- ordered MgGe0.5Si0.5As2 (#82): hybrid DFT (HSE06) cell volume per atom 24.1 Å^3/atom